DFT results

Calculations on Ba1 Pt4 Sr1 in F-43m, no. 216 with DFT (PBE) yield a cell volume V of 504.7 Å³ and a number of atoms in the cell of 24.

Calculations on Ba2 O7 Ta2 in Cmcm, no. 63 with DFT (r2SCAN) yield a unit-cell volume of 650.8 Å³ and a number of formula units Z of 4.

Calculations on SiO2 in P1 with DFT (PBEsol) (remark: doubtful: it relaxed to a cell whose proportions differ from the given one's by over 8%) yield a unit cell volume of 206.4 Å³ and a number of atoms in the cell of 12.

With hybrid DFT (HSE06), we obtain for Cd3HgTe4 in Amm2 a cell volume V of 565.3 Å³, a number of atoms in the cell of 16 and a volume per atom of 35.33 Å³.

With DFT (LDA), we obtain for Al1 Cl6 Na1 Rb2 in Fm-3m, no. 225 a cell volume (Z = 4) of 950.7 Å³.

With WC, we obtain for Cs2OsO2F4 in C2/m a cell volume of 326.3 Å³, a number of formula units Z of 2 and a volume per atom of 18.13 Å³.

With DFT (r2SCAN), we obtain for Ge3 Hf1 O8 in Cmmm, no. 65 a volume of the unit cell (Z = 2) of 242.9 Å³.

With MACE-MPA-0 (machine-learned potential), we obtain for Nb1 Ru4 Ti2 W1 in P4/mmm, no. 123 a cell volume (Z = 1) of 120.4 Å³ and a volume per atom of 15.04 Å³.